First-principles data

Compound  Symmetry  Theory  Result
monoclinic SrC₂  C2/m  DFT-r2SCAN  electron occupation of the 2p subshell per carbon atom 3.3; occupied C 2p band centre relative to the VBM -1.41 eV
monoclinic PbV(PO₄)₂  C2/m  r2SCAN+U  electron occupation of the 3p subshell per phosphorus atom 1.0; occupied P 3p band centre relative to the VBM -5.77 eV; electron occupation of the 2p subshell per oxygen atom 5.0; occupied O 2p band centre relative to the VBM -3.57 eV